Calculated properties

amorphous As29Sb22Se30Te19; r2SCAN+rVV10 (remark: a learned potential made the glass; this method failed its lab check; its conductivities tend to be low); Allen-Feldman thermal conductivity (600 K) 0.147 W/(m K)
melt-quenched amorphous La2O3-TiO2-Y2O3 (26.1 mol% TiO2 and 12.2 mol% Y2O3, balance La2O3); r2SCAN+rVV10 (remark: a learned potential made the glass; this method failed its lab check; its conductivities tend to be low); Allen-Feldman thermal conductivity (600 K) 0.846 W/(m K)
melt-quenched amorphous SiO2-B2O3-CaO-Y2O3 (20.4 mol% CaO, 18.5 mol% B2O3 and 8.9 mol% Y2O3, balance SiO2); r2SCAN+rVV10 (remark: a learned potential made the glass; this method failed its lab check; its conductivities tend to be low); Allen-Feldman thermal conductivity (600 K) 0.837 W/(m K)
amorphous Hf54Sc25Zr21 oxide; r2SCAN+rVV10 (remark: a learned potential made the glass; this method failed its lab check; its conductivities tend to be low); Allen-Feldman thermal conductivity (600 K) 1.07 W/(m K)
melt-quenched amorphous Ta2O5-SiO2-La2O3 (21.4 mol% SiO2 and 8 mol% La2O3, balance Ta2O5); r2SCAN+rVV10 (remark: a learned potential made the glass; this method failed its lab check; its conductivities tend to be low); Allen-Feldman thermal conductivity (600 K) 0.770 W/(m K)
melt-quenched amorphous SiO2-BaO-Al2O3 (25.8 mol% BaO and 3.1 mol% Al2O3, balance SiO2); r2SCAN+rVV10 (remark: a learned potential made the glass; this method failed its lab check; its conductivities tend to be low); Allen-Feldman thermal conductivity (600 K) 0.717 W/(m K)
melt-quenched amorphous Ta2O5-SiO2-TiO2-HfO2 (26.8 mol% SiO2, 22.5 mol% TiO2 and 9.9 mol% HfO2, balance Ta2O5); r2SCAN+rVV10 (remark: a learned potential made the glass; this method failed its lab check; its conductivities tend to be low); Allen-Feldman thermal conductivity (100 K) 0.355 W/(m K); Allen-Feldman thermal conductivity (150 K) 0.480 W/(m K); Allen-Feldman thermal conductivity (200 K) 0.571 W/(m K); Allen-Feldman thermal conductivity (250 K) 0.640 W/(m K); Allen-Feldman thermal conductivity (400 K) 0.763 W/(m K); Allen-Feldman thermal conductivity (500 K) 0.806 W/(m K)